Calculated properties

compound; symmetry; system; measured; method; remark; formation energy [eV per atom]
YSbSe; P4/nmm; -; -; r²SCAN+D4; -; -1.5
Sr2AlHO3; I4mm; -; -; DFT (r2SCAN); -; -2.7
YNi3Sn2; P-62m; -; -; DFT (r2SCAN); -; -0.4
Li2PdSb; F-43m; -; -; rev-vdW-DF2; -; -0.5
ScFeNiSi2; I-4m2; -; -; DFT (r2SCAN); -; -0.6
ordered BiTeBr0.5Cl0.5; P3m1; -; -; r²SCAN+rVV10; -; -0.6
Na2PbNiO4; Pbcm; -; -; r²SCAN+U; -; -1.4
Mo2IrRh; P4/mmm; -; -; RPA@r²SCAN; -; -0.3
MgZrCl6; P-31c; -; -; DFT (r2SCAN); -; -2.1
CaMnSn; P4/nmm; -; -; MACE-MPA-0 (machine-learned potential); not the ground state; -0.3
Gd2HgO4; C2/m; -; -; hybrid DFT (HSE06); -; -2.6
Ta2O5; Cmmm; Cmmm starting structure; Ta2O5 (β, orthorhombic): formation enthalpy = -2047.3 kJ/mol; revTPSS; doubtful: it includes the strain energy of another functional's geometry; -2.7
MgNi7B3; I41/amd; -; -; DFT (r2SCAN); -; -0.3
ReCoCu2AuGe; Cm; -; -; DFT (r2SCAN); -; 0.0
YAuS2; P63/mmc; -; -; r²SCAN+rVV10; -; -1.5
La6Mg23Se; Fm-3m; -; -; DFT (r2SCAN); -; -0.3
Sc3HgGa2; P4/mmm; -; -; rVV10; doubtful: it includes the strain energy of another functional's geometry; -0.5
Cd6SeTe5; R3; -; -; PBEsol+D3(BJ); doubtful: it includes the strain energy of another functional's geometry; -0.3
Ca4LaSe5; I4/mmm; -; -; PET-OMat-S (machine-learned potential); -; -2.0
Mn2MoO6; P-1; -; -; r²SCAN+U; -; -2.0
Mg2ZnSnF8; Cmmm; -; -; DFT (r2SCAN); -; -3.1
LiMnTa2O6; R3; -; -; DFT (r2SCAN); -; -2.7
PbCo3(P2O7)2; P21/c; -; -; r²SCAN+U; -; -2.2
YTa3N6; P21/m; -; -; DFT (LDA); -; -1.5
Ti3FeIr2; P4/mmm; -; -; DFT (r2SCAN); -; -0.7
HgMgS (49.1% Hg); F-43m; randomly mixed alloy; -; r²SCAN+rVV10; -; -0.9
MgSc2Br6; C2/m; two-dimensional crystal, thickness 1 layer; -; N12; doubtful: it includes the strain energy of another functional's geometry; -1.5
PdRhAl4; P4/mmm; 1 + 1 superlattice; -; WC; -; -0.6
LaAu4Al4; P42/nmc; -; -; DFT (r2SCAN); -; -0.6
Na4MoSe5; P1; -; -; DFT (r2SCAN); -; -0.9
La2AgAl5; Cmcm; -; -; DFT (r2SCAN); -; -0.4
Ta2Co3Sn; P63/mmc; -; -; r²SCAN+rVV10; -; 0.0